At the DFT-r2SCAN level, D023 TiAl3 (space group I4/mmm) shows an ε′(633 nm) of 4.0 and an absorptive part ε_2 of the complex permittivity for 633 nm light of 29.

At the DFT-r2SCAN level, BiSc3N2 (space group P63/mmc) shows a plasma frequency of 4.81 eV, an rms band velocity at the Fermi level of 5.94 ×10⁵ m/s, a ρ·λ of 14.1 ×10⁻¹⁶ Ω m², a lowest Drude plasma frequency of 2.65 eV, a Drude plasma energy (maximum over directions) of 5.58 eV and a ρλ along the most favorable axis of 11.0 ×10⁻¹⁶ Ω m².